When IrCuO3 (space group No. 167) is calculated with GGA-PBE, the unit cell volume (hexagonal axes, Z = 6) is 321.9 Å³ and the volume per atom is 10.73 Å³. We ran SevenNet-0 (machine-learned potential) on AlPt8 (space group No. 139) and found that its cell volume is 279.8 Å³, its number of atoms in the cell is 18 and its volume per atom is 15.54 Å³. When TiSc5B8O2 (space group No. 10) is calculated with r²SCAN, the unit cell volume (Z = 1) is 159.4 Å³. When In3B3N5P (space group P-6m2) is calculated with rev-vdW-DF2, the unit cell volume (Z = 1) is 173.0 Å³. When ZrHf3TeS4Se3 (space group No. 8) is calculated with r2SCAN+D3(BJ), the volume of the conventional unit cell is 595.5 Å³ and the number of formula units Z is 2. When VRh2Ag (space group Ama2) is calculated with r²SCAN, the unit cell volume (Z = 4) is 228.1 Å³. When Al4FeLiO8 (space group No. 216) is calculated with r2SCAN+U, the cell volume (Z = 4) is 515.8 Å³. We ran r²SCAN on Cd3MgS4 (space group No. 215) and found that its cell volume V is 197.7 Å³, its number of atoms in the cell is 8 and its volume per atom is 24.71 Å³. We ran GGA-PBE on Au3CsO2 (space group No. 164) and found that its conventional cell volume (Z = 1) is 173.1 Å³. When InCuBe2Te4 (space group No. 121) is calculated with PET-OMat-S (machine-learned potential), the unit cell volume is 427.8 Å³ and the number of atoms in the cell is 16. When Eu5PbGe5 (space group P-6m2) is calculated with PBE+U, the cell volume V is 306.7 Å³ and the number of atoms in the cell is 11. We ran r2SCAN+rVV10 on dicobalt silicide (space group No. 62) and found that its unit-cell volume is 124.3 Å³ and its number of formula units Z is 4.